Simulation summary

GaCl2Br (C2/m, #12), at a pressure of 1.5 GPa
functional: HSE06+D3
remark: without LO-TO splitting
highest Γ-point phonon frequency: 438 1/cm

Tb3Ag3Ga8 (Immm, #71)
functional: DFT (r2SCAN)
reflectance at 450 nm: 59 %
reflectance at 550 nm: 59 %
reflectance at 633 nm: 61 %
reflectance at 650 nm: 61 %